AlInN2 [R-3m] by LDA → volume of the conventional unit cell (hexagonal axes) 121.8 Å³, number of formula units Z 3